DFT results

r2SCAN run on Zn3MoO6 (R3, no. 146) finished: ρ = 5.98 g/cc, energy relative to the most stable decomposition products = 67 meV per atom, E_coh per atom = 4.49 eV/atom
a learned potential run on amorphous Se67Sb17Ge8Si8 finished: mass density = 4.334 g/cc, atomic density = 31.961 atoms/nm³